| Crystal | Space group | Functional | Result |
|---|---|---|---|
| monoclinic PtIrB | P21/m | r2SCAN meta-GGA | field gradient's asymmetry (B) 0.02 |
| rhombohedral HgBiO3 | R-3c | r2SCAN meta-GGA | volume 14.8 Å³/atom |
| Mg2Co2Ga | P4/mbm | r2SCAN meta-GGA | states at the Fermi level 0.043 per eV per atom |
| trigonal NiTlRbBr6 | P312 | r2SCAN+U+rVV10 shifted to the HSE06 gap | refractive index at 589 nm (across c) 2.12; refractive index at 589 nm (along c) 1.99 |